1. Pr2Bi (I4/mmm): r²SCAN+rVV10 (remark: metallic, and in good metals electrons carry most of the heat) bulk/shear modulus ratio 1.81, longitudinal sound velocity 3.44 km s⁻¹, transverse wave speed c_T 1.94 km s⁻¹, average sound velocity 2.16 km s⁻¹, Debye temperature 201 K, lower limit of lattice thermal conductivity 0.40 W m-1 K-1
2. La2Ag2Sn3 (Cmcm): r²SCAN+rVV10 bulk modulus K 73 GPa
3. amorphous 51HfO2–27TiO2–22SiO2 (mol%): r²SCAN+rVV10 (remark: a learned potential made the glass) c_v (harmonic, 100 K) 0.146 J g⁻¹ K⁻¹, c_v (harmonic, 150 K) 0.225 J g⁻¹ K⁻¹, c_v (harmonic, 200 K) 0.287 J g⁻¹ K⁻¹, c_v (harmonic, 250 K) 0.336 J g⁻¹ K⁻¹, c_v (harmonic, 300 K) 0.373 J g⁻¹ K⁻¹, c_v (harmonic, 400 K) 0.423 J g⁻¹ K⁻¹
4. Gd2AlGe2 (C2/c), (001) surface plane, outermost layer Al, subsurface Gd: r²SCAN workfunction 3.86 eV